DFT results

Compound, Space group, System, Theory, Result
delafossite copper gallium oxide, -, temperature: 300, r²SCAN, lattice thermal conductivity along c at 300 K by the Boltzmann equation in r2SCAN 41.89 W/(m K); rise in the lattice thermal conductivity in r2SCAN at 300 K with one isotope of each element 1.8 %
CsMg3CdP3, "Pmm2, No. 25", -, HSE06, calculated band gap 1.95 eV
C12H5Cl2F4Hg2NO2, "P2_1, No. 4", -, r2SCAN+rVV10, field gradient Vzz (N) -2.46 ×10²¹ V/m²; quadrupole coupling size (N) 1.22 MHz; highest NQR line (N) 0.918 MHz
LiAcHf2N4, "Cmcm, No. 63", -, r²SCAN, hole mass (along c) 0.47 m_e; hole mass (along a) 1.7 m_e; hole mass (along b) 5.3 m_e
In3Al2As3Bi2, R3m, on the lattice of In3Al2As3Sb2, r²SCAN, mean distance to the nearest neighbour 2.595 Å; mean distance from the Bi site to its 4 nearest neighbours 2.748 Å
Bi4Te3S3, Pmn21, +2.25% shear strain between [010] and [100], rVV10, lowest optical phonon at the zone centre (negative if imaginary) 11.12 cm⁻¹
CaSc2ZrO6, "R3, No. 146", -, r²SCAN, bulk modulus 162 GPa
Sb2OF8, "C2/m, No. 12", -, r2SCAN+rVV10 shifted to the HSE06 gap, refractive index at long wavelengths 1.48; electronic permittivity 2.19; refractive index at 589 nm 1.50; birefringence at long wavelengths 0.020; birefringence at 589 nm 0.021; Abbe number 45